KAgF3 (Pnma)
functional: r2SCAN meta-GGA
calculated least direct gap: 0.34 eV

YF₃(111) (Pnma) on top of InSb(110) (F4̄3m)
functional: r2SCAN+rVV10 with HSE06 band edges
valence offset (film less substrate): -6.37 eV
conduction offset (film less substrate): 3.85 eV

NaAg₄Br₅ (#139), -1.6% (001) biaxial strain
functional: r2SCAN meta-GGA
calculated smallest direct gap: 2.887 eV

Tl₄BaSe₇ (#127)
functional: an independent-particle absorption spectrum (r2SCAN+rVV10, shifted to HSE06's gap)
remark: by direct transitions alone, 0.37 eV above the indirect gap
photon energy at which absorption reaches 1 per μm: 1.51 eV

ordered Hf₀.₅Zr₀.₅O₂ (#4), aluminum on the zirconium site
functional: r2SCAN with HSE06 band edges
remark: further charges may be stable
emission width at 300 K (electron capture at charge 0): 0.71 eV

Fe₂RhGa (#216)
functional: r2SCAN meta-GGA
states at the Fermi level: 0.76 per eV per atom

NaTlO₂ (#166)
functional: r2SCAN meta-GGA
rms displacement along one axis at 298 K (Na): 0.109 Å
rms displacement along one axis at 298 K (Tl): 0.076 Å
rms displacement along one axis at 298 K (O): 0.089 Å

orthorhombic rubidium perchlorate
functional: r2SCAN meta-GGA
electrons per atom (filled shells, Rb 4p): 6.0
band centre from the valence band top (filled shells, Rb 4p): -7.69 eV
electrons per atom (filled shells, Cl 3p): 1.4
band centre from the valence band top (filled shells, Cl 3p): -6.91 eV
electrons per atom (filled shells, O 2p): 4.7
band centre from the valence band top (filled shells, O 2p): -2.48 eV

LuZnPO (#166)
functional: r2SCAN meta-GGA
energy above hull: 0.0 meV/atom
cohesive energy: 5.04 eV/atom
density: 7.58 g/cm³

tetragonal rutile tin dioxide, beryllium on the tin site, in the growth limit that most favours this defect
functional: r2SCAN with HSE06 band edges
formation energy with Fermi level at valence band top (charge +2): 3.31 eV
formation energy with Fermi level at valence band top (charge +1): 4.11 eV
formation energy with Fermi level at valence band top (charge -1): 6.74 eV
formation energy with Fermi level at valence band top (charge -2): 8.53 eV

YHfPd4Al2 (P-6m2)
functional: r2SCAN meta-GGA
reflectance (450 nm): 43 %
reflectance (550 nm): 30 %
reflectance (633 nm): 53 %
reflectance (650 nm): 56 %

orthorhombic lanthanum indate (#62)
functional: optB86b-vdW
calculated band gap: 2.87 eV

L12 TiCo3 (Pm-3m), Ti 2p core level, reference: titanium, in space group 194
functional: r2SCAN meta-GGA
binding energy from the Fermi level: 453.83 eV
binding energy shift: 0.03 eV
initial state part of the shift: -0.11 eV
screening part of the shift: 0.14 eV

Na₂MgHfTe₄ (#10)
functional: SCAN+rVV10
remark: doubtful
mean electron effective mass: 0.38 electron masses

Er₆MnBi₂ (#189)
functional: r2SCAN+rVV10
mean Bader basin volume (Er): 21.4 Å³
mean Bader basin volume (Mn): 33.9 Å³
mean Bader basin volume (Bi): 41.6 Å³

InGaPBi (#156), in the InGaPSb lattice
functional: r2SCAN meta-GGA
lowest optical phonon at the zone centre (negative if imaginary): 32.35 cm⁻¹

InGaP2 (Cmmm), at 1.5 GPa
functional: r2SCAN+D3(BJ)
volume: 23.4 Å³ per atom

C₁₃H₁₂N₄O (#4)
functional: r2SCAN+rVV10
elastic constant (C46): 1.0 GPa

La₂AgSn (#225)
functional: r2SCAN meta-GGA
electrons per atom (filled shells, Sn 5s): 1.4
band centre from the Fermi level (filled shells, Sn 5s): -7.36 eV
electrons per atom (filled shells, Sn 5p): 2.9
band centre from the Fermi level (filled shells, Sn 5p): -1.88 eV

Fm-3m CaF2(111) on Fm-3m CeO2(111)
functional: r2SCAN+rVV10 with HSE06 band edges
valence offset (film less substrate): -2.48 eV
conduction offset (film less substrate): 3.53 eV

FrSnSb (#186)
functional: r2SCAN+rVV10
quadrupole coupling size (Sb): 189 MHz
highest NQR line (Sb): 56.7 MHz

NbGe₂ on an InP(110) substrate
functional: r2SCAN with HSE06 band edges
remark: this method failed a lab check: a barrier's change between two contacts on one III–V crystal; this method failed a lab check: a barrier's change between two nitrides or other such compounds on Si or Ge
electron barrier: 0.27 eV
hole barrier: 1.07 eV

Pu(NO2)3 (R3m)
functional: r2SCAN+U
nearest neighbours (N–O): 1.24 Å
nearest neighbours (Pu–O): 2.48 Å

LaAs2P3 (P21/m)
functional: HSE06+SOC
undoped Seebeck coefficient (best conducting, 600 K): -135 μV/K
undoped Seebeck coefficient (best conducting, 900 K): 145 μV/K
undoped Seebeck coefficient (second, 600 K): 173 μV/K
undoped Seebeck coefficient (second, 900 K): -117 μV/K